DFT results

When hexagonal BN(0001)/Na3P(0001) is calculated with r2SCAN+rVV10 with HSE06 band edges, the valence offset (film less substrate) is -3.56 eV and the conduction offset (film less substrate) is 0.80 eV.
We ran r2SCAN on HfZr2C3 [P3m1] (-1.6% biaxial strain in the (0001) plane) and found that its lowest optical phonon at the zone centre (negative if imaginary) is 66.51 cm⁻¹.
When silver pyrosulfate (Ag2S2O7) [P-1, No. 2] is calculated with r2SCAN, the electron mass (at 27° from b) is 0.50 m_e, the electron mass (at 23° from a) is 0.51 m_e and the electron mass (at 22° from the normal to the ab plane) is 0.53 m_e.
When a random alloy of Hg0.371Zn0.629Se [F-43m] is calculated with HSE06, the computed band gap is 1.29 eV.
We ran r2SCAN+rVV10 on AlSiCN(10-10) surface [P3m1, No. 156] (remark: may be polar) and found that its surface energy is 3.00 J/m².
When K2NbBr2Cl4 [C2/m, No. 12] is calculated with HSE06, the computed least direct gap is 1.32 eV.
We ran r2SCAN+rVV10 on SiP2N4S [P-1, No. 2] and found that its density is 2.68 g/cm³, its energy above competing phases is 34 meV/atom and its cohesive energy is 4.91 eV/atom.
We ran PBEsol on ordered Ta0.25Nb0.75C [I4/mmm, No. 139] and found that its bulk modulus is 328 GPa.
When interstitial O in amorphous ZrO2 (mean over sites) is calculated with HSE06 (remark: this method failed its lab check; a learned potential made the glass), the effective correlation energy U (charge 0) is 1.14 eV and the effective correlation energy U (charge -1) is -0.98 eV.
We ran r2SCAN on Zr2SnSb3 [P-4m2] and found that its elastic constant (C11) is 151 GPa, its elastic constant (C12) is 77.5 GPa, its elastic constant (C13) is 44.4 GPa, its elastic constant (C33) is 187 GPa, its elastic constant (C44) is 25.2 GPa and its elastic constant (C66) is 88.4 GPa.
When CaMg2CrN4 [Pmn2_1, No. 31] is calculated with r2SCAN (remark: signs depend on the cell's orientation), the electrons' part of the Pockels coefficient (r33) is 1.67 pm/V, the electrons' part of the Pockels coefficient (r13) is -1.10 pm/V, the electrons' part of the Pockels coefficient (r51) is -1.11 pm/V, the electrons' part of the Pockels coefficient (r23) is -0.33 pm/V and the electrons' part of the Pockels coefficient (r42) is -0.32 pm/V.
We ran r2SCAN on Mg2Pd3 [C2/m, No. 12] and found that its unscreened plasma energy of free electrons is 5.19 eV, its least unscreened plasma energy over polarisations is 4.73 eV, its plasmonic quality −ε1/ε2 at 633 nm is 0.54, its sunlight absorbed by an opaque piece is 34 %, its daylight through a 10 nm film is 28 % and its width of hyperbolic range is 0.00 eV.
When Sc3Au2Ga [P4/mmm, No. 123] is calculated with r2SCAN, the resistivity times mean free path along worst axis is 16.4 ×10⁻¹⁶ Ω m².
We ran HSE06 on MgBe3Se4 [P-43m, No. 215] and found that its formation energy is -0.99 eV per atom.
We ran r2SCAN on PdAg7 [Fm-3m, No. 225] and found that its mean Bader charge (Pd) is -0.24 e and its mean Bader charge (Ag) is 0.03 e.
We ran r2SCAN+rVV10 on C14H6Ag2N2NiO10 [P-1, No. 2] and found that its elastic constant (C44) is 16.4 GPa, its elastic constant (C55) is 22.7 GPa, its elastic constant (C66) is 13.0 GPa, its elastic constant (C14) is -1.7 GPa, its elastic constant (C15) is 3.8 GPa and its elastic constant (C16) is -7.1 GPa.